Q: What does r2SCAN+U give for CrF5Sr (space group P21/c)?
A: The mean-field ordering temperature is 4.1 K and the TCW is -3.3 K.
Experiment gives CrF5Sr (phase not stated) a Curie-Weiss temperature of -18 K (magnetic susceptibility).

Task: estimate the r2SCAN meta-GGA result for Ru3SiV2 (space group Cmmm).
Answer: mean-field ordering temperature 385 K, TCW 379 K and energy width of the spin-wave spectrum 496 meV